r2SCAN+D3(BJ) run on HfSSe in P21/m, no. 11, freestanding sheet, 1 monolayer finished: optical absorption of the free-standing film at λ = 589 nm = 4.880 %, optical absorption of the free-standing film at λ = 193 nm = 15.04 %